First-principles data

Calculations on amorphous Si50Mg39B11 oxide with r2SCAN with HSE06's shift (remark: a learned potential made the glass) yield a calculated Tauc gap of 6.087 eV and a refractive index at 633 nm of 1.569.

With r2SCAN with HSE06's shift, we obtain for non-crystalline 69.1HfO₂–26.2SiO₂–4.7Al₂O₃ (mol%) (remark: a learned potential made the glass) a calculated Tauc gap of 5.746 eV and a refractive index at 633 nm of 1.933.

Calculations on amorphous Hf52Zr29Al19 oxide with r2SCAN with HSE06's shift (remark: a learned potential made the glass) yield a calculated Tauc gap of 5.35 eV and a refractive index at 633 nm of 2.066.

Calculations on non-crystalline 64.9HfO₂–27Al₂O₃–8.1La₂O₃ (mol%) with r2SCAN with HSE06's shift (remark: a learned potential made the glass) yield a calculated Tauc gap of 5.756 eV and a refractive index at 633 nm of 1.933.

Calculations on non-crystalline Si₀.₅₄Al₀.₄₆O₁.₁₅₉N₀.₄₀₇ with r2SCAN with HSE06's shift (remark: a learned potential made the glass) yield a calculated Tauc gap of 5.532 eV and a refractive index at 633 nm of 1.685.

Calculations on non-crystalline 42.1ZrO₂–40.9HfO₂–17Ta₂O₅ (mol%) with r2SCAN with HSE06's shift (remark: a learned potential made the glass) yield a calculated Tauc gap of 4.890 eV and a refractive index at 633 nm of 2.174.

With r2SCAN with HSE06's shift, we obtain for non-crystalline 34.5B₂O₃–33.6Al₂O₃–31.9SiO₂ (mol%) (remark: a learned potential made the glass) a calculated Tauc gap of 6.872 eV and a refractive index at 633 nm of 1.550.

Calculations on non-crystalline 84.4SnO₂–15.6In₂O₃ (mol%) with r2SCAN with HSE06's shift (remark: a learned potential made the glass) yield a calculated Tauc gap of 2.06 eV and a refractive index at 633 nm of 2.123.